Calculated properties

DFT (r2SCAN) predicts that Hf3RuZn2 (P4/mmm) has a Re ε_r at 633 nm wavelength of 3.5 and an imaginary part of the dielectric constant at a wavelength of 633 nm of 31.

r2SCAN+rVV10 gives rhombohedral Ca4LaY3Se8 (R-3m) a Re ε_r at 633 nm wavelength of 0.59 and an imaginary part of the dielectric constant at a wavelength of 633 nm of 1.9.

r2SCAN+rVV10 gives orthorhombic SrZnSb2 (Pnma) a Re ε_r at 633 nm wavelength of 6.8 and an imaginary part of the dielectric constant at a wavelength of 633 nm of 8.9.

DFT (r2SCAN) predicts that tetragonal LaYAl (I4mm) has a Re ε_r at 633 nm wavelength of -7.6 and an imaginary part of the dielectric constant at a wavelength of 633 nm of 21.

r2SCAN+rVV10 predicts that trigonal PbEu2S3 (P-3m1) has a Re ε_r at 633 nm wavelength of 6.8 and an imaginary part of the dielectric constant at a wavelength of 633 nm of 2.9.

DFT (r2SCAN) gives tetragonal Gd5Ga3 (P4/ncc) a Re ε_r at 633 nm wavelength of -2.4 and an imaginary part of the dielectric constant at a wavelength of 633 nm of 15.

DFT (r2SCAN) predicts that tetragonal MgCo2Ge2 (I4/mmm) has a Re ε_r at 633 nm wavelength of -4.0 and an imaginary part of the dielectric constant at a wavelength of 633 nm of 12.

DFT (r2SCAN) predicts that rhombohedral Sc4Ag3In (R-3m) has a Re ε_r at 633 nm wavelength of 1.1 and an imaginary part of the dielectric constant at a wavelength of 633 nm of 11.